Simulation summary

tetragonal Sc2N [I41/amd, #141] by MACE-MPA-0 (machine-learned potential) → unit cell volume 190.0 Å³, number of atoms in the cell 12
orthorhombic CuYSi [Cmcm, #63] by r²SCAN → unit cell volume (12 atoms) 223.2 Å³, volume per atom 18.60 Å³
monoclinic PdSeO3 [P21/m, #11] by r2SCAN+rVV10 → unit cell volume (10 atoms) 150.1 Å³, volume per atom 15.01 Å³
HfZrTiN3 [I4mm] by r²SCAN → unit cell volume (Z = 2) 134.3 Å³, volume per atom 11.19 Å³
Nb3SeS3 [P63/m] by r²SCAN → unit cell volume 287.7 Å³, number of formula units Z 2, volume per atom 20.55 Å³
MgCd2CuO4 [R3m] by PBEsol → unit cell volume (hexagonal axes, 24 atoms) 328.2 Å³
orthorhombic PdIrSi2 [Pmc21, #26] by HSE06 → unit cell volume (Z = 2) 114.9 Å³
cubic Ag3KCl4 [Pm-3m, #221] by PBE → unit cell volume (8 atoms) 191.2 Å³, volume per atom 23.90 Å³